compound & space group & case & functional & remark & formation energy with Fermi level in mid gap [eV] \\
\hline
monoclinic ZnCu$_{2}$SiTe$_{3}$S & Cm, No. 8 & nitrogen-for-sulfur substitution, in the growth that favours it most & r²SCAN with HSE06 band edges & - & 2.46 \\
BeZnGe2As4 & I-4 & C on As's site, in the growth that favours it most & r²SCAN with HSE06 band edges & - & 1.98 \\
K2NiF4-type Ca2GeO4 & I4/mmm & Li on Ca's site, in the growth that favours it most & r²SCAN with HSE06 band edges & - & 0.53 \\
monoclinic CaGe$_{4}$O$_{9}$ & C2, No. 5 & nitrogen-for-oxygen substitution, site 2a at 0 0.23 0, in the growth that favours it most & r²SCAN with HSE06 band edges & - & 2.72 \\
tetragonal SiS2 & I-42d & Cl on S's site, in the growth that favours it most & r²SCAN with HSE06 band edges & - & 1.33 \\
kesterite Cu2ZnSnSe4 & I-4 & N on Se's site, in the growth that favours it most & r²SCAN with HSE06 band edges & - & 2.77 \\
In4Se3 & Pnnm & N on Se's site, site 4g at 0.35 0.1 0, in the growth that favours it most & r²SCAN+rVV10 with HSE06 band edges & - & 1.57 \\
monoclinic GeSiS$_{3}$ & P2$_{1}$/c, No. 14 & interstitial silicon, in the growth that favours it most & r²SCAN+rVV10 with HSE06 band edges & - & 3.00 \\
monoclinic Ba$_{3}$S$_{4}$I$_{2}$ & C2/c, No. 15 & interstitial hydrogen atom, in the growth that favours it most & r²SCAN+rVV10 with HSE06 band edges & - & 0.95 \\
alpha-Sr$_{3}$P$_{2}$O$_{8}$ & R$\bar{3}$m, No. 166 & strontium vacancy, site 6c at 0 0 0.21, in the growth that favours it most & r²SCAN with HSE06 band edges & further charges may be stable & -2.09 \\
zinc-blende SiC & - & erbium-for-carbon substitution, in the growth that favours it most & r²SCAN with HSE06 band edges & further charges may be stable & 9.92 \\
monoclinic HgCu$_{2}$SiTe$_{2}$S$_{2}$ & C2, No. 5 & nitrogen-for-sulfur substitution, in the growth that favours it most & r²SCAN with HSE06 band edges & - & 2.74 \\